| compound | space group | system | method | remark | result |
|---|---|---|---|---|---|
| hexagonal nickel nitride (Ni$_{3}$N) | P6$_{3}$22, no. 182 | - | r2SCAN | - | resistivity–mean free path product along the worst axis 20.0 ×10⁻¹⁶ Ω m² |
| hexagonal molybdenum triiodide (MoI$_{3}$) | P6$_{3}$/mcm, no. 193 | for T = 600 K | r2SCAN+U+rVV10 | - | κ$_{L}$ 1.1 W m⁻¹ K⁻¹; κ$_{lat}$ without phonon-isotope scattering 1.1 W m⁻¹ K⁻¹; κ$_{lat}$ (grain size 100 nm) 0.96 W m⁻¹ K⁻¹; lattice thermal diffusivity 1.0 mm²/s; isochoric volumetric heat capacity 1.10 MJ/(m³ K); anharmonic phonon linewidth as a percentage of phonon frequency (weighted by heat capacity) 3.1 |
| tetragonal Zr$_{2}$Ir$_{3}$CuSi$_{4}$ (zirconium iridium copper silicide) | P-4m2, no. 115 | (001) plane strained biaxially by +3% | PBEsol | - | calculated bandgap 0.00 eV |
| tetragonal Co-Ag-Sn compound CoAgSn$_{4}$ | P4/mmm, no. 123 | - | PET-OMat-S (machine-learned potential) | - | lowest zone-center optical phonon frequency (negative if imaginary) 19.03 1/cm |
| rhombohedral Sr$_{6}$ScAlB$_{6}$O$_{18}$ | R-3, no. 148 | - | r2SCAN | - | Raman shift Δν̃ of the most intense peak 950 1/cm; area fraction of the most intense Raman line in per cent 19; scattering efficiency of the strongest Raman line 19 ×10⁻⁹ per cm per sr; summed Raman efficiency ΣS_i (all peaks) 100 ×10⁻⁹ per cm per sr; orientationally averaged clamped-ion permittivity 3.07 |
| tetragonal WVO$_{4}$ (tungsten vanadium oxide) | I4$_{1}$md, no. 109 | - | MACE-MPA-0 (machine-learned potential) | doubtful: it relaxed to a cell whose proportions differ from the given one's by over 8% | volume 11.5 A^3/atom |
| rhombohedral Rh$_{4}$GaGe$_{3}$ (rhodium gallium germanide) | R3, no. 146 | - | r2SCAN | - | Ge quadrupolar coupling constant C$_{Q}$ (absolute value) 42.1 MHz; highest NQR transition frequency for Ge 7.00 MHz |
| layered hexagonal MgMoN$_{2}$(0001) covered by cubic RuAl(100), coincidence cell 3 | - | - | r2SCAN+rVV10 | this method failed a lab check: work of separation | work of separation (WoS) 2.43 J/m² |
| monoclinic Cs$_{4}$PbO$_{3}$ (cesium lead oxide) | P2$_{1}$, no. 4 | - | r2SCAN+rVV10 shifted to the HSE06 gap | - | direct optical absorption onset E$_{onset}$ at 1 μm⁻¹ 2.91 eV; calculated blueshift of the absorption onset from the bandgap 0.04 eV; direct optical absorption onset E$_{onset}$ at 10 μm⁻¹ 3.46 eV; α$_{direct}$ at λ = 589 nm 0.00 per μm; ideal PCE at 0.5 μm absorber thickness (direct transitions only) 5.6 % |
| Ge2SiO6 | C2/c | Al on Ge's site | r2SCAN with HSE06 band edges | further charges may be stable | (1-/0) level relative to the valence band maximum 2.40 eV; (1-/0) level's depth below the conduction band minimum 3.51 eV |
| α-quartz silica | - | pair made of arsenic substituting for silicon and germanium substituting for silicon | HSE06 | - | metastable (0/1+) level relative to the valence band maximum 4.44 eV; metastable (0/1+) level's depth below the conduction band minimum 3.34 eV |
| tetragonal Sr-Mg-Ag compound Sr$_{4}$Mg$_{3}$Ag | P4/mmm, no. 123 | (110) slab, 11.4 Å thick | PET-OMAD-S (machine-learned potential) | - | γ$_{surf}$ 0.40 J/m² |